Ba$_{2}$CoO$_{6}$Rh (I4/mmm)
functional: r²SCAN+U
magnitude of the Co quadrupole coupling constant: 101 MHz
maximum cobalt nuclear quadrupole resonance (NQR) frequency: 21.7 MHz
main component V$_{zz}$ of the EFG tensor at Rh: -1.79 ×10²¹ V/m²
(V$_{xx}$ − V$_{yy}$)/V$_{zz}$ at the Rh site: 0.00

Al$_{3}$Ca$_{3}$Ge$_{2}$Ir (P$\bar{6}$2m)
functional: DFT (r2SCAN)
magnitude of the Al quadrupole coupling constant: 7.53 MHz
maximum aluminum nuclear quadrupole resonance (NQR) frequency: 2.15 MHz
main component V$_{zz}$ of the EFG tensor at Ge: -13.7 ×10²¹ V/m²
(V$_{xx}$ − V$_{yy}$)/V$_{zz}$ at the Ge site: 0.00
magnitude of the Ge quadrupole coupling constant: 64.7 MHz
maximum germanium nuclear quadrupole resonance (NQR) frequency: 10.8 MHz

NaO$_{8}$Tc$_{2}$Tl$_{3}$ (C2/m)
functional: DFT (r2SCAN)
magnitude of the Tc quadrupole coupling constant: 24.4 MHz
maximum technetium nuclear quadrupole resonance (NQR) frequency: 4.05 MHz

La2InSn (Imma)
functional: DFT (r2SCAN)
magnitude of the In quadrupole coupling constant: 275 MHz
maximum indium nuclear quadrupole resonance (NQR) frequency: 43.9 MHz
main component V$_{zz}$ of the EFG tensor at Sn: -14.4 ×10²¹ V/m²
(V$_{xx}$ − V$_{yy}$)/V$_{zz}$ at the Sn site: 0.50

CrMnS$_{4}$ (P2/m)
functional: r²SCAN+rVV10
magnitude of the Cr quadrupole coupling constant: 2.54 MHz
maximum chromium nuclear quadrupole resonance (NQR) frequency: 1.36 MHz

Bi$_{2}$Hf$_{3}$Zr$_{2}$ (C2/m)
functional: DFT (r2SCAN)
magnitude of the Bi quadrupole coupling constant: 225 MHz
maximum bismuth nuclear quadrupole resonance (NQR) frequency: 36.7 MHz

Nb3SBr3Cl4 (P3m1)
functional: r²SCAN+rVV10
magnitude of the S quadrupole coupling constant: 3.00 MHz
maximum sulfur nuclear quadrupole resonance (NQR) frequency: 1.50 MHz
main component V$_{zz}$ of the EFG tensor at Br: -12.4 ×10²¹ V/m²
(V$_{xx}$ − V$_{yy}$)/V$_{zz}$ at the Br site: 0.58
magnitude of the Br quadrupole coupling constant: 92.7 MHz
maximum bromine nuclear quadrupole resonance (NQR) frequency: 48.9 MHz

MgIrB (P-6m2)
functional: DFT (r2SCAN)
magnitude of the B quadrupole coupling constant: 1.98 MHz
maximum boron nuclear quadrupole resonance (NQR) frequency: 0.992 MHz

BiIrO$_{6}$Sc (P$\bar{3}$1c)
functional: DFT (r2SCAN)
magnitude of the Sc quadrupole coupling constant: 8.64 MHz
maximum scandium nuclear quadrupole resonance (NQR) frequency: 1.85 MHz
main component V$_{zz}$ of the EFG tensor at O: 8.38 ×10²¹ V/m²
(V$_{xx}$ − V$_{yy}$)/V$_{zz}$ at the O site: 0.37
magnitude of the O quadrupole coupling constant: 5.19 MHz
maximum oxygen nuclear quadrupole resonance (NQR) frequency: 1.52 MHz

Br$_{2}$CeCs$_{2}$S$_{2}$ (I4/mmm)
functional: r²SCAN+rVV10
magnitude of the S quadrupole coupling constant: 1.02 MHz
maximum sulfur nuclear quadrupole resonance (NQR) frequency: 0.523 MHz
main component V$_{zz}$ of the EFG tensor at Br: 6.34 ×10²¹ V/m²
(V$_{xx}$ − V$_{yy}$)/V$_{zz}$ at the Br site: 0.00
magnitude of the Br quadrupole coupling constant: 47.3 MHz
maximum bromine nuclear quadrupole resonance (NQR) frequency: 23.7 MHz

Cu$_{2}$Sb$_{2}$Sr (C2/m)
functional: DFT (r2SCAN)
magnitude of the Cu quadrupole coupling constant: 11.1 MHz
maximum copper nuclear quadrupole resonance (NQR) frequency: 5.95 MHz
main component V$_{zz}$ of the EFG tensor at Sb: 30.3 ×10²¹ V/m²
(V$_{xx}$ − V$_{yy}$)/V$_{zz}$ at the Sb site: 0.26
magnitude of the Sb quadrupole coupling constant: 397 MHz
maximum antimony nuclear quadrupole resonance (NQR) frequency: 118 MHz

Ag$_{2}$GaGeS$_{4}$ (I$\bar{4}$)
functional: DFT (r2SCAN)
magnitude of the Ge quadrupole coupling constant: 3.60 MHz
maximum germanium nuclear quadrupole resonance (NQR) frequency: 0.600 MHz
main component V$_{zz}$ of the EFG tensor at S: -8.39 ×10²¹ V/m²
(V$_{xx}$ − V$_{yy}$)/V$_{zz}$ at the S site: 0.95
magnitude of the S quadrupole coupling constant: 14.1 MHz
maximum sulfur nuclear quadrupole resonance (NQR) frequency: 8.02 MHz

HNaNiO$_{7}$P$_{2}$ (P$\bar{1}$)
functional: r²SCAN+U
magnitude of the Ni quadrupole coupling constant: 6.50 MHz
maximum nickel nuclear quadrupole resonance (NQR) frequency: 3.28 MHz
main component V$_{zz}$ of the EFG tensor at H: 1.41 ×10²¹ V/m²
(V$_{xx}$ − V$_{yy}$)/V$_{zz}$ at the H site: 0.25
magnitude of the H quadrupole coupling constant: 0.097 MHz
maximum hydrogen nuclear quadrupole resonance (NQR) frequency: 0.079 MHz

LaNi$_{4}$Si$_{2}$Sr (P$\bar{6}$m2)
functional: DFT (r2SCAN)
magnitude of the La quadrupole coupling constant: 91.7 MHz
maximum lanthanum nuclear quadrupole resonance (NQR) frequency: 19.6 MHz
main component V$_{zz}$ of the EFG tensor at Si: 4.45 ×10²¹ V/m²
(V$_{xx}$ − V$_{yy}$)/V$_{zz}$ at the Si site: 0.00

Cu$_{2}$GeLaP (P4/nmm)
functional: DFT (r2SCAN)
magnitude of the Ge quadrupole coupling constant: 67.9 MHz
maximum germanium nuclear quadrupole resonance (NQR) frequency: 11.3 MHz
main component V$_{zz}$ of the EFG tensor at P: 1.68 ×10²¹ V/m²
(V$_{xx}$ − V$_{yy}$)/V$_{zz}$ at the P site: 0.00

C10H18Al2N2O12 (C2)
functional: r²SCAN+rVV10
magnitude of the Al quadrupole coupling constant: 4.61 MHz
maximum aluminum nuclear quadrupole resonance (NQR) frequency: 1.31 MHz